Compound  Space group  Case  Theory  Result  measured
barium pentatitanate (BaTi5O11)  P2_1/c  -  r²SCAN+D4  total (electronic + ionic) dielectric constant 46.9  static permittivity 42 (monoclinic, ceramic, microwave frequency)
BaAgGa2Ge  Imm2  -  r2SCAN  atomic volume 22.7 Å3/atom  -
Y3N2F2  R-3m  -  r²SCAN+D4  formation energy per atom -2.87 eV atom⁻¹  -
BaLu2Se4  Pnma  -  r²SCAN+rVV10  Ba-site Vzz 3.79 ×10²¹ V/m²; Ba quadrupolar asymmetry parameter ηQ 0.46; magnitude of the Ba quadrupole coupling constant 21.6 MHz; highest Ba NQR frequency 11.2 MHz  -
Mg14NiMnO16  Pmmm  -  r²SCAN+U  F_vib(50 K) 72 meV/atom; F_vib(100 K) 71 meV/atom; F_vib(200 K) 67 meV/atom; F_vib(298 K) 56 meV/atom; F_vib(600 K) -14 meV/atom; F_vib(1000 K) -162 meV/atom  -
Sn2Pb3Si3  Amm2  -  N12  density of states N(E) averaged over approximately EF ± 0.4 eV 0.261 states/eV per atom  -
C40H34N4  P-1  -  r²SCAN+rVV10 shifted to the HSE06 gap  calculated E_onset − Eg 0.00 eV; direct absorption edge (α = 10 μm⁻¹) 1.87 eV; ideal solar cell efficiency for a 0.5 μm thick absorber with direct absorption only 26.2 %  -
CaMnF4  P4/nbm  -  r²SCAN + SOC  magnetic anisotropy constant K 0.11 MJ/m³; magneto-crystalline anisotropy energy E_MCA 0.053 meV per magnetic atom  -
RhIr2Te6(100) surface  C2/m  10.0 Å film  HISS  workfunction 5.06 eV  -
Pb4ZrTi3O12  I4mm  (110) surface, ending in half a plane of O over Pb2ZrTiO2, from the bulk band edges  r2SCAN  surface ionisation energy 5.43 eV  -
Mo2ZnC  R-3m  -  r2SCAN  density 8.412 g/cm^3; mean NN distance 2.272 angstrom; lattice constant a 3.031 angstrom; lattice parameter c 20.05 angstrom; average nearest-neighbor distance at the 3-coordinate Mo site 2.096 angstrom  -
crawfordite (Na3Sr(CO3)(PO4))  -  -  r2SCAN  m*_DOS (electrons) 0.57 m_0; effective density of states at the conduction band edge at 300 K 1.1e+19 per cm³; energy distance from the lowest conduction band to the next 1.11 eV; hole mass 5.5 m_0; density of states effective mass of holes 8.3 m_0; effective density of states for holes at T = 300 K 6e+20 per cm³  -
chalcopyrite AuInSe2  -  -  PBEsol  density 7.193 g/cm^3; mean NN distance 2.589 angstrom; lattice constant a 6.010 angstrom; lattice parameter c 12.01 angstrom; average nearest-neighbor distance at the 4-coordinate Au site 2.576 angstrom  -
TlHP2O6  P-1  -  r²SCAN shifted to the HSE06 gap  n(589 nm) at 4° from the a axis 1.65; refractive index (589 nm, 31° from c) 1.65; n(589 nm) at 41° from the b axis 1.72  -
Sr on GaN(0001)  -  -  r2SCAN  interfacial energy γ 0.54 J/m2  -
barium triselenide (BaSe3)  P-42_1m  P on the Se site (P_Se), site 2c at 0 0.5 0.17  r²SCAN+rVV10 with HSE06 band edges  ZPL of the conduction-band-to-defect transition (initial charge state 0) 1.00 eV; reorganization energy for electron capture by the q = 0 defect 0.37 eV; mean phonon energy of the q → q − 1 electron-capture transition with q = 0 22 meV; lower limit of the Huang-Rhys parameter for electron capture at q = 0 16.9; classical energy barrier to non-radiative electron capture by the defect in charge state 0 0.26 eV; luminescence band maximum for radiative capture of an electron by the defect with charge 0 0.62 eV  -
MgMn2(PO4)2  Amm2  -  r²SCAN+U  formation energy per atom -2.52 eV atom⁻¹  -
pyrochlore manganese pyroantimonate  -  -  r²SCAN+U  compression modulus 174 GPa  -
Ce2CoRu  Pmmn  -  r2SCAN  interband ε2 at 0.5 eV 21; interband ε2 at 0.75 eV 19; interband ε2 at 1 eV 23; interband ε2 at 1.25 eV 28; interband ε2 at 1.5 eV 33; interband ε2 at 2 eV 22  -
CaCuGeO4·H2O  P2_1/c  -  r²SCAN shifted to the HSE06 gap  n(589 nm) at 28° from the a axis 1.74; RI at 589 nm (along b) 1.75; refractive index (589 nm, 41° from c) 1.79  -
BiCoPdO6  P-31c  -  r²SCAN+U  solar absorptance at zero transmittance 67 %; luminous transmittance of a 10 nm thick film 61 %; spectral width of the hyperbolic regime 0.00 eV; mean interband ε″ (800–2500 nm) 10  -
LaTa2Ru2  I4/mmm  -  r2SCAN  La-site Vzz 3.29 ×10²¹ V/m²; La quadrupolar asymmetry parameter ηQ 0.00; magnitude of the La quadrupole coupling constant 16.4 MHz; highest La NQR frequency 3.51 MHz; Ta-site Vzz 26.4 ×10²¹ V/m²; Ta quadrupolar asymmetry parameter ηQ 0.00  -
Cu2MgO4  R3m  -  r2SCAN  Cu 3d PDOS at EF (states/eV/Cu atom) 0.29; O 2p PDOS at EF (states/eV/O atom) 0.24  -
Bi2SnO5  Pnma  -  r2SCAN  Sn-site Vzz 7.67 ×10²¹ V/m²; Sn quadrupolar asymmetry parameter ηQ 0.46  -